Q: What does r²SCAN give for Ti2Pt2CoCu3 (Pm)?
A: The density is 11.51 g cm⁻³, the average distance from each atom to its closest neighbor is 2.506 Å, the a-axis length is 4.717 Å, the unit-cell edge length b is 4.357 Å, the unit-cell edge length c is 5.162 Å and the ∠(a, c) of the conventional cell is 90.61 deg.

Task: estimate the r²SCAN result for MgNiSi (P4/nmm, no. 129).
Answer: modulus of elasticity in shear 46 GPa and Young's modulus E 121 GPa

Task: estimate the r2SCAN with HSE06 band edges result for N_O in B-O5Ta2 (site 8f at 0.11 0.45 0.97).
Answer: zero-phonon line for electron capture in charge state 0 2.75 eV, relaxation energy E_rel (electron capture, initial charge 0) 1.05 eV, ⟨ħω⟩ (e⁻ capture, initial q = 0) 60 meV, Huang–Rhys factor S (lower bound, electron capture, q = 0) 17.6, classical barrier for nonradiative electron capture in the 0 charge state 0.69 eV and PL band maximum ħω_max for radiative capture of a CBM electron in charge state 0 1.70 eV

Q: What does r2SCAN+rVV10 give for Fd-3m C(110) on Fddd Sc2S3(001)?
A: The shortest film–substrate distance is 1.96 Å.